DFT results

- Cd2SSe (P3m1): DFT-r2SCAN calculated band gap 1.20 eV
- monoclinic HgAs₂S₄ (No. 12): DFT-HSE06 calculated band gap 1.98 eV
- monoclinic C₆Br₄O₆Ru₂ (No. 12), at a pressure of 2 GPa: DSH calculated band gap 4.97 eV
- cubic AgFr₂SbI₆ (No. 225): DFT-HSE06 calculated band gap 0.86 eV
- Nb2Fe3Sn2 (R3m), on the lattice of Nb2Ru3Sn2: DFT-HSE06 calculated band gap 1.18 eV
- monoclinic CoCrSi₂ (No. 4): DFT-r2SCAN calculated band gap 0.00 eV
- hexagonal Pb₇Br₂F₁₂ (No. 174): DFT-r2SCAN calculated band gap 4.53 eV
- cubic dinitrogen tetroxide: DFT-HSE06 calculated band gap 4.41 eV
- BaB2O4 (R-3c): DFT-HSE06 calculated band gap 6.19 eV; vs measured: BaB2O4 (R3c): band gap 6.2 eV (direct)
- monoclinic MoBaO₃ (No. 8): r2SCAN+U calculated band gap 0.86 eV
- triclinic C₁₄H₁₂N₂O₄ (No. 2), +1.6% (001) biaxial strain, out-of-plane dimension fixed: HSE06+D3 calculated band gap 4.15 eV
- cubic GaAuTi (No. 216): GW (G0W0@r2SCAN) calculated band gap 0.79 eV
- orthorhombic SrB₂S₄ (No. 66): DFT-r2SCAN calculated band gap 2.72 eV
- monoclinic HgTlRbBr₄ (No. 11): DFT-HSE06 calculated band gap 3.56 eV
- rhombohedral magnesium nitride (No. 167): DFT-PBEsol calculated band gap 1.22 eV; vs measured: Mg3N2 (anti-bixbyite, Ia-3): band gap 2.8 eV
- WPd6Ga (P4/mmm), +2% biaxial strain in the (100) plane, other dimensions held: TM calculated band gap 0.00 eV
- monoclinic AlNi₄Ca₄ (No. 12): DFT-HSE06 calculated band gap 0.00 eV
- monoclinic VSrCsS₄ (No. 11): DFT-HSE06 calculated band gap 2.43 eV
- orthorhombic Al₄SbAs₃ (No. 38): HSE06@PBE calculated band gap 1.39 eV
- tetragonal CuW (No. 123): DFT-PBEsol calculated band gap 0.00 eV
- Sr10Mg5W3Mo2O30 (I4/m): DFT-HSE06 calculated band gap 3.66 eV
- VIrCuGa (F-43m): DFT-HSE06 calculated band gap 0.82 eV
- rhombohedral Al₂Mg₂C₂S (No. 166): HSE06+D3 calculated band gap 2.50 eV
- cubic In₄C₄PH₁₂ClF₁₂ (No. 216): DFT-HSE06 calculated band gap 0.50 eV
- orthorhombic InTi₂ (No. 63), (001) slab, 12.0 Å thick film: DFT-HSE06 calculated band gap 0.00 eV
- Ba2CaYCo8O14 (P1): DFT-HSE06 calculated band gap 2.05 eV
- trigonal Ca₂GeBr₆ (No. 162): DFT-HSE06 calculated band gap 4.23 eV
- trigonal Pt₂ZrS₂Te₄ (No. 156), at a pressure of 0.5 GPa: rVV10 calculated band gap 0.00 eV
- triclinic C₁₃H₁₂Br₂N₄OZn (No. 2): r2SCAN+rVV10 calculated band gap 1.80 eV
- hexagonal cesium vanadium trichloride (No. 194): M06-SX (remark: doubtful: the run may have ended in a false, metastable or unconverged electronic or spin state) calculated band gap 0.00 eV
- rhombohedral Ti₃SbS₈ (No. 166): r2SCAN+rVV10 calculated band gap 0.00 eV
- tetragonal Au₄ZrSc₅ (No. 123), (110) slab, 9.3 Å thick film: r2SCAN+D3(BJ) calculated band gap 0.00 eV